Computed values

Compound  Symmetry  Functional  ∫σ_DMFT(ω)dω/∫σ_band(ω)dω for ħω below 0.5 eV [%]  Daylight transmittance of a 10 nm film of the metal from dynamical mean-field theory [%]  Flat-surface solar absorptivity calculated by DMFT [%]  Optical absorption coefficient α at λ = 5000 nm (DMFT) [per μm]  5000 nm optical reflectivity within DMFT [%]  Energy gap of the paramagnetic phase in the DMFT optical-response calculation [eV]
δ′-Ti2N  I41/amd  r²SCAN+DMFT at 600 K with no U on the anions  95  25  43.5  26.2  86  0.0